Calculated properties

LuInSe$_2$ in Cm, no. 8 was studied in GGA-PBEsol (remark: doubtful: it relaxed to a cell whose proportions differ from the given one's by over 8%), where its wavenumber of the lowest-lying optical phonon at the Brillouin zone centre (negative if imaginary) equals 45.70 cm-1. Within r²SCAN, Cd$_3$ZnTe$_2$Se$_2$ in C2, no. 5 is found to have a K$_0$ of 49 GPa. CaAgAl$_4$Ge$_2$ in R$\bar{3}$m, no. 166 was studied in BEEF-vdW, where its ΔH$_f$ equals -0.19 eV per atom. non-crystalline aluminum silicon yttrium oxide (Al$_{0.45}$Si$_{0.3}$Y$_{0.25}$O$_{1.65}$) was studied in r2SCAN+rVV10 (remark: a learned potential made the glass), where its ion-clamped dielectric constant equals 2.87 and its total static dielectric constant equals 9.28. Within r2SCAN with HSE06 band edges, a Cu-on-Ga antisite defect in CuCdGaS$_3$ in Cm, no. 8 (defect formation energy minimized over growth conditions) (remark: further charges may be stable) is found to have a formation energy for E$_F$ in the middle of the band gap of 0.20 eV. Within r²SCAN, ZnGa$_5$HfN$_7$ in C222, no. 21 is found to have an average volume per atom of 11.9 Å3/atom. La$_2$Zr$_3$Si$_4$ in P2$_1$/c, no. 14 was studied in r²SCAN, where its occupation n_5d per La atom equals 2.4, its occupied La 5d band center relative to the Fermi level equals -2.12 eV, its occupation n_4f per La atom equals 0.2, its occupied La 4f band center relative to the Fermi level equals -1.53 eV, its occupation n_4d per Zr atom equals 3.1 and its occupied Zr 4d band center relative to the Fermi level equals -1.64 eV. Within r2SCAN+rVV10, NiMnFeS$_3$ in P2$_1$/m, no. 11 (remark: without LO-TO splitting) is found to have an ω$_{max}$(Γ) of 383 cm-1. Within r²SCAN, LiBaHoS$_3$ in Cmcm, no. 63 is found to have a hole effective mass along the c axis of 0.66 m_e, an a-axis hole mass m$_h$,a of 1.3 m_e and an effective mass of holes in the b direction of 1.3 m_e. CaSn$_2$O$_3$ in Pnma, no. 62 was studied in r2SCAN+rVV10, where its shear modulus of elasticity equals 19.2 GPa, its Young's modulus E equals 48.2 GPa, its lateral contraction ratio ν equals 0.25, its density ρ equals 5.03 g/cm3, its bulk modulus of elasticity equals 28.7 GPa and its universal anisotropy factor A$_U$ equals 3.1. Within GGA-PBEsol, BaHfS$_3$ in Pnma, no. 62 is found to have a calculated E$_{gap}$ of 1.19 eV. Within r²SCAN, CmFeC$_2$ in Amm2, no. 38 is found to have an average Bader volume of Cm of 18.3 Å^3, an average Bader volume per Fe atom of 12.2 Å^3 and an average Bader volume per C atom of 10.9 Å^3.